wurtz-stannite CdLi2SiS4, lithium-site vacancy, at the chemical potential limit most favorable to the defect | r²SCAN with HSE06 band edges (remark: further charges may be stable) | ΔEf(q = +1) with the Fermi energy at the VBM: 0.54 eV | ΔEf(q = 0) with the Fermi energy at the VBM: 1.20 eV | ΔEf(q = -1) with the Fermi energy at the VBM: 2.28 eV
titanite-type CaGe2O5 (space group C2/c), F on O's site, site 4e at 0 0.07 0.25, in the growth that favours it most | r²SCAN with HSE06 band edges | ΔEf(q = +1) with the Fermi energy at the VBM: -2.37 eV | ΔEf(q = -1) with the Fermi energy at the VBM: 6.57 eV
CaZnOS (space group P63mc), F on O's site, in the growth that favours it most | r²SCAN with HSE06 band edges | ΔEf(q = +1) with the Fermi energy at the VBM: -1.46 eV | ΔEf(q = -1) with the Fermi energy at the VBM: 5.32 eV
zircon-type HoAsO4, chlorine replacing oxygen, at the chemical potential limit most favorable to the defect | r²SCAN with HSE06 band edges | ΔEf(q = +1) with the Fermi energy at the VBM: -0.74 eV | ΔEf(q = 0) with the Fermi energy at the VBM: 3.05 eV | ΔEf(q = -1) with the Fermi energy at the VBM: 6.41 eV
CuBaSi2P3 (space group P2_1/m), copper-site vacancy, at the chemical potential limit most favorable to the defect | r²SCAN with HSE06 band edges | ΔEf(q = 0) with the Fermi energy at the VBM: 0.98 eV | ΔEf(q = -1) with the Fermi energy at the VBM: 1.01 eV
Cu3PSe2S2 (space group Pmn21), interstitial S, in the growth that favours it most | r²SCAN with HSE06 band edges (remark: further charges may be stable) | ΔEf(q = 0) with the Fermi energy at the VBM: 1.91 eV | ΔEf(q = -2) with the Fermi energy at the VBM: 5.80 eV
HfScCuSe4 (space group Imma), hafnium-site vacancy, at the chemical potential limit most favorable to the defect | r²SCAN with HSE06 band edges | ΔEf(q = +2) with the Fermi energy at the VBM: 2.75 eV | ΔEf(q = 0) with the Fermi energy at the VBM: 2.84 eV | ΔEf(q = -4) with the Fermi energy at the VBM: 4.01 eV
Pt3MgO6 (space group Cmmm), hydrogen interstitial, chemical potentials set by the host's decomposition products | r²SCAN with HSE06 band edges | ΔEf(q = +1) with the Fermi energy at the VBM: 0.65 eV | ΔEf(q = 0) with the Fermi energy at the VBM: 1.85 eV
Ga2SbSe4 (space group P4/nnc), phosphorus replacing selenium, at the chemical potential limit most favorable to the defect | r²SCAN+rVV10 with HSE06 band edges | ΔEf(q = -1) with the Fermi energy at the VBM: 1.70 eV
Pd3Ta2Se8 (space group Pbam), interstitial tantalum, at the chemical potential limit most favorable to the defect | r²SCAN with HSE06 band edges (remark: further charges may be stable) | ΔEf(q = +4) with the Fermi energy at the VBM: 0.98 eV
Ca2SrP2 (space group P-3m1), strontium-site vacancy, at the chemical potential limit most favorable to the defect | r²SCAN+rVV10 with HSE06 band edges (remark: further charges may be stable) | ΔEf(q = -1) with the Fermi energy at the VBM: 3.85 eV | ΔEf(q = -2) with the Fermi energy at the VBM: 4.44 eV
HTeO3 (space group Pna2_1), hydrogen-site vacancy, 4a site (0.25, 0.39, 0.2), in equilibrium with the host's decomposition products | r²SCAN+rVV10 with HSE06 band edges (remark: From another starting structure this defect rearranged the whole cell, so a lower form exists, its energies are upper limits, and its levels may be wrong) | ΔEf(q = +1) with the Fermi energy at the VBM: 1.09 eV | ΔEf(q = 0) with the Fermi energy at the VBM: 1.65 eV | ΔEf(q = -1) with the Fermi energy at the VBM: 2.65 eV
Na4GeO4 (space group P-1), hydrogen interstitial, at the chemical potential limit most favorable to the defect | r²SCAN with HSE06 band edges | ΔEf(q = +1) with the Fermi energy at the VBM: -1.88 eV | ΔEf(q = -1) with the Fermi energy at the VBM: 5.36 eV
CaTa2O(P4O13)(P2O7) (space group C2/m), Ti on Ta's site, site 4g at 0 0.24 0, in the growth that favours it most | r²SCAN with HSE06 band edges (remark: further charges may be stable) | ΔEf(q = 0) with the Fermi energy at the VBM: 1.97 eV | ΔEf(q = -1) with the Fermi energy at the VBM: 3.76 eV | ΔEf(q = -2) with the Fermi energy at the VBM: 8.68 eV
AlRhFeTi (space group F-43m), iron-site vacancy, at the chemical potential limit most favorable to the defect | r²SCAN with HSE06 band edges (remark: further charges may be stable) | ΔEf(q = -2) with the Fermi energy at the VBM: 1.56 eV
AgAlSeS (space group Cc), F on Se's site, in the growth that favours it most | r²SCAN with HSE06 band edges | ΔEf(q = +1) with the Fermi energy at the VBM: 0.34 eV | ΔEf(q = -1) with the Fermi energy at the VBM: 4.21 eV